Computed values

## lanthanum iridium boride (La2IrB10) (space group Pbam, #55)
r2SCAN results
energy above hull: 0.0 meV/atom
cohesive energy: 6.59 eV/atom
states at Fermi level: 0.16 per eV per atom
unenhanced Sommerfeld coefficient: 4.8 mJ/(mol K²)
density: 6.78 g/cm³
formation energy with spin-orbit coupling: -0.677 eV/atom

## Ca-Cu-Zn compound Ca8Cu2Zn (space group Cm, #8)
r2SCAN results
energy above hull: 93 meV/atom
cohesive energy: 2.36 eV/atom
states at Fermi level: 0.74 per eV per atom
unenhanced Sommerfeld coefficient: 19.2 mJ/(mol K²)
density: 2.40 g/cm³

## Y2CoGe (space group Amm2)
r2SCAN results
energy above hull: 116 meV/atom
cohesive energy: 4.76 eV/atom
states at Fermi level: 0.61 per eV per atom
unenhanced Sommerfeld coefficient: 5.72 mJ/(mol K²)
density: 5.81 g/cm³

## Sr2PdSn (space group Amm2)
r2SCAN results
energy above hull: 106 meV/atom
cohesive energy: 3.41 eV/atom
states at Fermi level: 0.60 per eV per atom
unenhanced Sommerfeld coefficient: 5.64 mJ/(mol K²)
density: 5.16 g/cm³
formation energy with spin-orbit coupling: -0.667 eV/atom

## manganese iridium silicide (Mn2IrSi) (space group F-43m, #216)
r2SCAN results
energy above hull: 148 meV/atom
cohesive energy: 4.98 eV/atom
states at Fermi level: 0.62 per eV per atom
unenhanced Sommerfeld coefficient: 5.84 mJ/(mol K²)
density: 10.34 g/cm³
formation energy with spin-orbit coupling: -0.417 eV/atom

## Zr-Ag-In-Al compound ZrAgInAl (space group Pmmm, #47)
r2SCAN results
energy above hull: 59 meV/atom
cohesive energy: 3.96 eV/atom
states at Fermi level: 0.33 per eV per atom
unenhanced Sommerfeld coefficient: 3.08 mJ/(mol K²)
density: 7.36 g/cm³

## ZrCuGeP (space group P4/nmm, #129)
r2SCAN results
energy above hull: 22 meV/atom
cohesive energy: 4.97 eV/atom
states at Fermi level: 0.12 per eV per atom
unenhanced Sommerfeld coefficient: 1.08 mJ/(mol K²)
density: 6.83 g/cm³

## Ta-Mo-Pd compound Ta6MoPd (space group I4/mmm, #139)
r2SCAN results
energy above hull: 26 meV/atom
cohesive energy: 7.32 eV/atom
states at Fermi level: 0.50 per eV per atom
unenhanced Sommerfeld coefficient: 9.36 mJ/(mol K²)
density: 15.49 g/cm³
formation energy with spin-orbit coupling: -0.142 eV/atom

## PuZnPN (space group R-3m, #166)
r2SCAN results
energy above hull: 0.0 meV/atom
cohesive energy: 4.25 eV/atom
states at Fermi level: 0.58 per eV per atom
unenhanced Sommerfeld coefficient: 5.44 mJ/(mol K²)
density: 8.91 g/cm³
formation energy with spin-orbit coupling: -1.055 eV/atom

## La-Ag-Al compound La2Ag4Al5 (space group Immm, #71)
r2SCAN results
energy above hull: 74 meV/atom
cohesive energy: 3.73 eV/atom
states at Fermi level: 0.27 per eV per atom
unenhanced Sommerfeld coefficient: 6.9 mJ/(mol K²)
density: 6.01 g/cm³

## actinium manganese copper hydride (AcMnCuH6) (space group P-6m2, #187)
r2SCAN results
energy above hull: 10 meV/atom
cohesive energy: 3.07 eV/atom
states at Fermi level: 0.07 per eV per atom
unenhanced Sommerfeld coefficient: 1.62 mJ/(mol K²)
density: 6.71 g/cm³
formation energy with spin-orbit coupling: -0.328 eV/atom

## W-Co compound WCo2 (space group P6_3/mmc, #194)
r2SCAN results
energy above hull: 79 meV/atom
cohesive energy: 5.73 eV/atom
states at Fermi level: 0.82 per eV per atom
unenhanced Sommerfeld coefficient: 5.79 mJ/(mol K²)
density: 13.73 g/cm³
formation energy with spin-orbit coupling: 0.090 eV/atom

## Pt-Au-Zn compound Pt5AuZn2 (space group Pbam, #55)
r2SCAN results
energy above hull: 38 meV/atom
cohesive energy: 4.66 eV/atom
states at Fermi level: 0.77 per eV per atom
unenhanced Sommerfeld coefficient: 14.56 mJ/(mol K²)
density: 17.96 g/cm³
formation energy with spin-orbit coupling: -0.299 eV/atom

## Hf-V-Ga compound Hf2V3Ga (space group R-3m, #166)
r2SCAN results
energy above hull: 40 meV/atom
cohesive energy: 5.12 eV/atom
states at Fermi level: 1.11 per eV per atom
unenhanced Sommerfeld coefficient: 15.60 mJ/(mol K²)
density: 9.56 g/cm³
formation energy with spin-orbit coupling: -0.196 eV/atom

## La2MnAgAs2O2 (space group P-4m2, #115)
r2SCAN results
energy above hull: 36 meV/atom
cohesive energy: 5.19 eV/atom
states at Fermi level: 0.26 per eV per atom
unenhanced Sommerfeld coefficient: 4.96 mJ/(mol K²)
density: 6.59 g/cm³

## Sc-Rh-Zn-Ga compound Sc4RhZn2Ga (space group R-3m, #166)
r2SCAN results
energy above hull: 5 meV/atom
cohesive energy: 4.06 eV/atom
states at Fermi level: 0.55 per eV per atom
unenhanced Sommerfeld coefficient: 10.32 mJ/(mol K²)
density: 5.58 g/cm³

## V-Ag-Au compound VAgAu6 (space group P4/mmm, #123)
r2SCAN results
energy above hull: 54 meV/atom
cohesive energy: 3.55 eV/atom
states at Fermi level: 0.64 per eV per atom
unenhanced Sommerfeld coefficient: 12.00 mJ/(mol K²)
density: 16.12 g/cm³
formation energy with spin-orbit coupling: -0.052 eV/atom

## lanthanum palladium germanide (La2Pd2Ge3) (space group Cmcm, #63)
r2SCAN results
energy above hull: 41 meV/atom
cohesive energy: 4.87 eV/atom
states at Fermi level: 0.44 per eV per atom
unenhanced Sommerfeld coefficient: 7.21 mJ/(mol K²)
density: 7.93 g/cm³

## ordered Ba0.75Ca0.25B6 (space group P4/mmm, #123)
r2SCAN results
energy above hull: 4 meV/atom
cohesive energy: 6.09 eV/atom
states at Fermi level: 0.011 per eV per atom
unenhanced Sommerfeld coefficient: 0.21 mJ/(mol K²)
density: 3.89 g/cm³

## YTiSb (space group P4/nmm)
r2SCAN results
energy above hull: 52 meV/atom
cohesive energy: 4.66 eV/atom
states at Fermi level: 0.62 per eV per atom
unenhanced Sommerfeld coefficient: 4.35 mJ/(mol K²)
density: 6.11 g/cm³
formation energy with spin-orbit coupling: -0.880 eV/atom

## VNiGe (space group P63/mmc)
r2SCAN results
energy above hull: 36 meV/atom
cohesive energy: 4.76 eV/atom
states at Fermi level: 0.77 per eV per atom
unenhanced Sommerfeld coefficient: 5.49 mJ/(mol K²)
density: 7.85 g/cm³

## MnCr2RuO8 (space group Cmmm)
r²SCAN+U results
energy above hull: 17 meV/atom
states at Fermi level: 0.33 per eV per atom
unenhanced Sommerfeld coefficient: 9.4 mJ/(mol K²)
density: 5.49 g/cm³

## lanthanum zinc silicide (La4ZnSi3) (space group Pmm2, #25)
r2SCAN results
energy above hull: 34 meV/atom
cohesive energy: 4.59 eV/atom
states at Fermi level: 0.50 per eV per atom
unenhanced Sommerfeld coefficient: 9.36 mJ/(mol K²)
density: 5.53 g/cm³

## lanthanum scandium platinum oxide (La2Sc2Pt2O) (space group I4/mmm, #139)
r2SCAN results
energy above hull: 0.0 meV/atom
cohesive energy: 6.04 eV/atom
states at Fermi level: 0.64 per eV per atom
unenhanced Sommerfeld coefficient: 10.50 mJ/(mol K²)
density: 8.82 g/cm³
formation energy with spin-orbit coupling: -1.735 eV/atom